Computed values

Calculations on CuNiZrSi₂ (space group I4̄m2) with PBEsol yield a unit cell volume (10 atoms) of 136.8 Å³.